DFT results

PBE+U gives KNa2Mn2F7 (space group I4/mmm) a total spin moment of 0.00 μB per formula unit.
r2SCAN+rVV10 gives orthorhombic perovskite lanthanum chromium oxide a magnetic moment per formula unit of 0.00 μB.
r2SCAN+rVV10 gives SbAsTeSe₂ (space group R3m, rhombohedral) a magnetic moment per formula unit of 0.00 μB.
r2SCAN+rVV10 gives NaPbBi (space group Cmmm, orthorhombic) a magnetic moment of 0.00 μB per formula unit.
DFT (LDA) gives lithium superoxide (LiO₂) (space group R3̄m, rhombohedral) a total magnetic moment of 0.00 μB per formula unit.
DFT-r2SCAN gives LaMo₄C₄ (space group I4/m, tetragonal) a net moment of 0.00 μB/formula unit.
DFT-r2SCAN gives strontium monouranate (SrUO₄) (space group Pbcm, orthorhombic) a total spin moment per formula unit of 0.00 μB.
DFT-r2SCAN predicts that Mn₃Fe₂O₆ (space group P1, triclinic) has a total spin moment per formula unit of 0.04 μB.
DFT-r2SCAN gives RbSmGaH₇ (space group P2/c, monoclinic) (remark: 4f moments left out) a total spin moment per formula unit of 0.00 μB.
r2SCAN+rVV10 gives Mn₄O₄(HF)₂(H₅O₂)(OH)₄F₅ (space group P1̄, triclinic) a total magnetic moment of 0.00 μB per formula unit.
r2SCAN+rVV10 gives Hg₂GeF₆ (space group P1̄, triclinic) a total magnetic moment of 0.00 μB per formula unit.
DFT-r2SCAN predicts that C₃H₇O₃Br (space group P1, triclinic) has a total magnetic moment of 0.00 μB/formula unit.
DFT-r2SCAN gives MgGeS₃ (space group Cc, monoclinic) a net magnetic moment of 0.00 μB/formula unit.
mBEEF gives CrAg₃ (space group I4/mmm, tetragonal) (remark: another spin order may be lower) a net moment per formula unit of 4.48 μB.
DFT-r2SCAN predicts that Eu₂CuAsF₂ (space group R3m, rhombohedral) (remark: the magnetic order is undecided) has a net moment per formula unit of 14.00 μB.
optB86b-vdW predicts that lead sulphide (PbS) (space group Cmcm, orthorhombic) has a total magnetic moment of 0.00 μB per formula unit.
DFT-r2SCAN predicts that CaMg₃Te₄ (space group P4̄3m, cubic) has a net magnetic moment of 0.00 μB/formula unit.
DFT-r2SCAN predicts that CuBi₂MnO₆ (space group C2/m, monoclinic) (remark: not the ground state) has a net magnetic moment of 4.0 μB/formula unit.
r2SCAN+rVV10 gives CH (space group P3̄m1, trigonal) a total spin moment of 0.00 μB per formula unit.
DFT-r2SCAN gives pyrochlore Bi2Sn2O7 (space group Fd-3m) a total spin moment of 0.00 μB per formula unit.
DFT-PBEsol gives SrFeCO2 (space group P4/mmm) (remark: another spin order may be lower) a magnetic moment of 1.69 μB/formula unit.
DFT-r2SCAN predicts that Zn2AlTaN4 (space group I-4) has a net moment of 0.00 μB/formula unit.
DFT-r2SCAN predicts that Fe₂GeSi (space group P6̄m2, hexagonal) (remark: another spin order may be lower) has a total spin moment of 3.48 μB/formula unit.
r2SCAN+U predicts that Ca₉FeO₁₀ (space group C2/m, monoclinic) (remark: the magnetic order is undecided) has a magnetic moment per formula unit of 4.0 μB.
DFT-r2SCAN gives CaCu₃Ge₂ (space group C2/m, monoclinic) a total magnetic moment of 0.00 μB/formula unit.
r2SCAN+U gives Ca₃Co₃Fe₂O₁₂ (space group I4₁/acd, tetragonal) a magnetic moment of 3.0 μB per formula unit.
DFT-r2SCAN gives Y₂C₂HCl (space group Cm, monoclinic) a total magnetic moment per formula unit of 0.00 μB.
DFT-r2SCAN gives strontium orthoarsenate (Sr₃(AsO₄)₂) (space group R3̄m, rhombohedral) a total spin moment of 0.00 μB/formula unit.
PBE+U predicts that shandite Co₃Sn₂S₂ has a net moment per formula unit of 3.1 μB.
DFT-HSE06 predicts that Cs2InTiH6 (space group Fm-3m) (remark: another spin order may be lower) has a magnetic moment per formula unit of 1.0 μB.
DFT-r2SCAN predicts that LiAuGe₂Cl₆ (space group Pa3̄, cubic) has a magnetic moment per formula unit of 0.00 μB.
PBEsol+SOC gives Mn₄Pd (space group I4/mmm, tetragonal) (remark: not the ground state) a total magnetic moment of 2.35 μB per formula unit.